DFT results

Calculations on HfTi2C in Cmmm with r²SCAN yield a volume of the unit cell (8 atoms) of 124.9 Å³ and a volume per atom of 15.61 Å³.

With r2SCAN+U, we obtain for SrCo2GeO6 in R-3 a unit cell volume (hexagonal axes, Z = 3) of 366.3 Å³ and a volume per atom of 12.21 Å³.

With r²SCAN, we obtain for RaGe(BO3)2 in R-3, No. 148 a unit cell volume (hexagonal axes) of 365.1 Å³, a number of formula units Z of 3 and a volume per atom of 12.17 Å³.

Calculations on Zr2BS in R-3m, No. 166 with r²SCAN yield a unit-cell volume (hexagonal axes) of 197.8 Å³ and a number of atoms in the cell of 12.

Calculations on Ra2MnPuO6 in Fm-3m, No. 225 with r2SCAN+U yield a cell volume V of 588.4 Å³ and a number of atoms in the cell of 40.

Calculations on W2Hf3C5 in I-4m2 with LDA yield a unit cell volume (20 atoms) of 280.2 Å³.

Calculations on Sr2NiPdP2 in P-6m2, No. 187 with r²SCAN yield a cell volume V of 126.2 Å³, a number of formula units Z of 1 and a volume per atom of 21.03 Å³.

With LDA, we obtain for InB2As3 in P3m1, No. 156 a conventional cell volume of 102.9 Å³ and a number of formula units Z of 1.

With PET-OMat-S (machine-learned potential), we obtain for Fe2ZnGe in P4/mmm, No. 123 a conventional cell volume (Z = 1) of 48.53 Å³.

Calculations on LiCrTiO4 in Imma with r2SCAN+U yield a volume of the conventional unit cell of 288.1 Å³ and a number of atoms in the cell of 28.

With r2SCAN+rVV10, we obtain for BaCeSb2 in R-3m, No. 166 a unit cell volume (hexagonal axes, 12 atoms) of 440.6 Å³.

Calculations on CrGeO4 in I41md with r²SCAN yield a cell volume V of 224.6 Å³, a number of atoms in the cell of 24 and a volume per atom of 9.360 Å³.

Calculations on Ta3GaSi in Cmmm, No. 65 with r²SCAN yield a unit cell volume (Z = 4) of 320.0 Å³.

Calculations on Hf2ZrNi3Ga3 in Amm2 with GGA-PBEsol yield a unit-cell volume of 270.2 Å³ and a number of formula units Z of 2.

With r2SCAN+rVV10, we obtain for Zn2GaAlTe4 in I-42m, No. 121 a unit cell volume (16 atoms) of 500.3 Å³.

With LDA, we obtain for TaZrC2 in P-6m2, No. 187 a unit cell volume (4 atoms) of 47.63 Å³ and a volume per atom of 11.91 Å³.

Calculations on HgTiO3 in C2/m, No. 12 with r²SCAN yield a unit cell volume of 529.6 Å³ and a number of formula units Z of 8.

With rVV10, we obtain for RhTeBr in P3m1, No. 156 a volume of the conventional unit cell (3 atoms) of 77.36 Å³.

Calculations on La8CoNiPt2 in P2/m, No. 10 with r²SCAN yield a cell volume V (Z = 1) of 379.9 Å³.

With r2SCAN+rVV10, we obtain for BaLa2In2S7 in Pbam, No. 55 a cell volume V (24 atoms) of 586.8 Å³.

With GGA-PBE, we obtain for wurtzite ZnO in P63mc a cell volume of 49.34 Å³, a number of atoms in the cell of 4 and a volume per atom of 12.34 Å³.

Calculations on L12 Fe3Ni with EAM (force field) yield a unit cell volume (4 atoms) of 46.38 Å³.

Calculations on SrBe2PAs in I4mm with HSE yield a cell volume V (Z = 2) of 175.4 Å³ and a volume per atom of 17.54 Å³.

Calculations on Cu3NbS4 in I-42m with HSE yield a volume of the conventional unit cell (16 atoms) of 305.6 Å³.